orthorhombic intermetallic YMnPt (Pnma, #62) was studied in r2SCAN, where its magnetic moment equals 0.00 μB/formula unit.

Within HISS, monoclinic barium uranium telluride BaUTe$_4$ (C2/m, #12) (remark: doubtful: the k-mesh, or the interpolation on it, may be too coarse) is found to have a magnetic moment of 2.33 μB/formula unit.

Within HSEsol, tetragonal europium magnesium germanide EuMg$_2$Ge$_2$ (I4/mmm, #139) (remark: another spin order may be lower) is found to have a magnetic moment of 7.15 μB/formula unit.

Within r2SCAN, tetragonal intermetallic MoNi$_9$Zn$_2$ (P4/mmm, #123) (remark: the magnetic order is undecided) is found to have a magnetic moment of 0.00 μB/formula unit.